Simulation summary

| Crystal | Space group | Case | Theory | Remark | Result |
|---|---|---|---|---|---|
| Al4 Au3 Ba2 Ge1 | P-4m2 | - | DFT (r2SCAN) | - | unscreened Drude plasma energy 3.98 eV; lowest bare plasma energy over all polarisations 2.10 eV; energy of the lowest plasmon mode 11.62 eV; LSPR quality factor −ε′/ε″ (λ = 633 nm) 0.28; solar absorptance αs (opaque) 37 %; VLT (10 nm film) 28 % |
| Al3Sc(111) in contact with molybdenum disilicide-structured WSi2(101) | - | - | r2SCAN+rVV10 | - | reversible work per unit area to separate the interface into two free surfaces 2.67 J m⁻²; work of adhesion (capped at twice the metal surface energy) 2.67 J m⁻²; θc 39 degrees; interfacial separation 1.92 angstrom |
| Ba3OsN3 | P63/m | - | hybrid DFT (HSE06) | - | max. abs. magnetic moment per Os atom (within atomic spheres) 0.56 μ_B; max. abs. magnetic moment per N atom (within atomic spheres) 0.17 μ_B |
| Al1 Mo3 Nb3 Sn1 | R3 | - | DFT (r2SCAN) | - | density 8.75 g/cm3; energy above the lowest-energy combination of other phases 32 meV/atom; cohesive energy Ec 5.59 eV/atom; N(EF) 0.50 per eV per atom |
| Er1 Na1 O8 S2 | P21/m | absolute temperature 300 K | DFT (r2SCAN) | - | phonon thermal conductivity 1.8 W/m·K; phonon thermal conductivity of the isotopically pure crystal 1.8 W/m·K; κ_lat (grain size 100 nm) 1.5 W/m·K; thermal diffusivity of the lattice 0.80 mm²/s; constant-volume volumetric heat capacity ρc_v 2.19 MJ/(m³ K); anharmonic phonon line width in % of frequency (heat-capacity-weighted average) 4.1 |
| Ba3 Bi2 O1 | Cmcm | - | r2SCAN+rVV10 | - | absorption cross section per unit volume of a small sphere in water from 400 to 700 nm 18 μm²/μm³; absorption cross section per unit volume of a small sphere in water from 700 to 1350 nm 15 μm²/μm³ |
| Li3 O6 Sb1 Zn2 | C2/m | silicon atom occupying an antimony lattice site, Δμ at the growth limit of lowest defect ΔHf | r2SCAN with HSE06 band edges | further charges may be stable | formation energy (charge 0, Fermi level at VBM) 2.57 eV; formation energy (charge -1, Fermi level at VBM) 4.02 eV |
| Ba3 Hg10 In1 | Immm | - | DFT (r2SCAN) | - | ε1 at 633 nm -9.5; imaginary part of the dielectric constant at a wavelength of 633 nm 18 |
| Br3 Cs1 K2 | Immm | - | DD-r2SCANH | - | calculated direct band gap 7.456 eV |
| Ba1 O6 Rh1 Sb1 | P312 | - | DFT (r2SCAN) | - | n(Ba 5p) per atom summed over filled states 5.9; band center ε_5p − E_VBM of occupied Ba states -10.88 eV; n(Rh 4d) per atom summed over filled states 6.7; band center ε_4d − E_VBM of occupied Rh states -4.11 eV; n(Sb 5s) per atom summed over filled states 0.7; band center ε_5s − E_VBM of occupied Sb states -8.02 eV |
| Ge1 In4 | C2/m | - | DFT (r2SCAN) | - | bulk resistivity times mean free path along the axis where the product is largest 11.0 ×10⁻¹⁶ Ω m² |
| C2 Li1 O6 Rh1 | R-3 | - | DFT (r2SCAN) | - | convex hull distance ΔE_hull 0.0 meV/atom; cohesive energy Ec 5.42 eV/atom; density 4.19 g/cm3 |
| C18H12O4S4 | P-1 | - | r2SCAN+rVV10 shifted to the HSE06 gap | - | photon energy hν at the 1 per micron onset of direct absorption 3.17 eV; calculated absorption edge offset above Eg 0.21 eV; photon energy hν at the 10 per micron onset of direct absorption 3.21 eV; 589 nm absorption coefficient due to k-conserving transitions 0.00 per μm; limiting efficiency of a 0.5-micrometre-thick solar cell based on the direct absorption spectrum 2.7 % |
| Br2 Cl4 K2 Pb1 Sn1 | P1 | (01-2) facet | r2SCAN+rVV10 | - | γ_surf 0.28 J m⁻² |
| Ce1 Na1 O3 Rb1 | P21/m | - | DFT (r2SCAN) | - | hole effective mass mh* at 23° from the (100) normal 1.8 m_e; effective hole mass parallel to b 8.1 m_e; hole effective mass along a direction 9° from [10−1] 14 m_e |
| UO2(SeO4) | P21/c | - | DFT (r2SCAN) | - | mean Bader basin volume V_Bader of U 14.5 Å³; mean Bader basin volume V_Bader of Se 8.1 Å³; mean Bader basin volume V_Bader of O 16.6 Å³ |
| F8 Na1 Rb3 Zn2 | P-3m1 | - | DFT (r2SCAN) | - | average QTAIM charge of Rb 0.91 e; average QTAIM charge of Na 0.90 e; average QTAIM charge of Zn 1.43 e; average QTAIM charge of F -0.81 e |
| Ga4 Ge4 La3 | P2/m | - | DFT (r2SCAN) | - | La 5d partial density of states at the Fermi level per eV per La atom 0.23; La 4f partial density of states at the Fermi level per eV per La atom 0.056; Ga 4s partial density of states at the Fermi level per eV per Ga atom 0.015; Ga 4p partial density of states at the Fermi level per eV per Ga atom 0.066; Ge 4s partial density of states at the Fermi level per eV per Ge atom 0.007; Ge 4p partial density of states at the Fermi level per eV per Ge atom 0.079 |
| Bi1 Ce1 F2 Se2 | R-3m | - | hybrid DFT (HSE06) | - | calculated E_gap 1.97 eV |
| Ag1 Sn4 | P4/nbm | - | DFT (r2SCAN) | - | Ag 4d partial density of states at the Fermi level per eV per Ag atom 0.080; Sn 5s partial density of states at the Fermi level per eV per Sn atom 0.10; Sn 5p partial density of states at the Fermi level per eV per Sn atom 0.46 |
| S7 Sb2 | P-1 | - | r2SCAN+D3(BJ) | - | E_f -0.10 eV/atom |
| Cu1 La5 Pb3 | P63/mcm | - | DFT (r2SCAN) | - | d(log moment)/d(log volume) -0.23; inverse volume compressibility 46.4 GPa |
| Pd2 Ti1 Zn1 | I4/mmm | - | DFT (LDA) | - | near-Fermi-level density of states (DOS, window half-width ≈ 0.4 eV) 0.726 states/eV per atom |
| Ga1 Ge1 Sb1 | P-3m1 | holes | r2SCAN with spin–orbit coupling | The undoped crystal's own electrons and holes change the coefficient by 10 μV/K or more up to 10²⁰ per cm³ at 300 K, up to 10²⁰ at 600 K and up to 10²⁰ at 900 K, and the second set's often at heavier doping and lower temperature too. Those values hang on the overlap, and on giving electrons and holes the same relaxation time. r2SCAN can close a real gap | maximum power factor per unit relaxation time (PF/τ) at 300 K 4.5 ×10¹⁰ W/(m K² s); maximum power factor per unit relaxation time (PF/τ) at 600 K 16 ×10¹⁰ W/(m K² s); maximum power factor per unit relaxation time (PF/τ) at 900 K 32 ×10¹⁰ W/(m K² s) |